Cr$_4$GeTe$_8$ [F-43m] by r2SCAN+rVV10 => vibrational Helmholtz free energy at 50 K 25 meV atom⁻¹, vibrational Helmholtz free energy at 100 K 19 meV atom⁻¹, vibrational Helmholtz free energy at 200 K -5 meV atom⁻¹, vibrational Helmholtz free energy at 298 K -41 meV atom⁻¹, vibrational Helmholtz free energy at 600 K -193 meV atom⁻¹, vibrational Helmholtz free energy at 1000 K -455 meV atom⁻¹
LiCaNiF6 [P-31c] by r2SCAN+U => vibrational Helmholtz free energy at 50 K 53 meV atom⁻¹, vibrational Helmholtz free energy at 100 K 52 meV atom⁻¹, vibrational Helmholtz free energy at 200 K 41 meV atom⁻¹, vibrational Helmholtz free energy at 298 K 22 meV atom⁻¹, vibrational Helmholtz free energy at 600 K -76 meV atom⁻¹, vibrational Helmholtz free energy at 1000 K -262 meV atom⁻¹